Calculated properties

GaBP₂ (P3m1), +2% [11̄00] uniaxial strain
functional: MS-PBEl
cell volume per atom: 16.0 Å^3/atom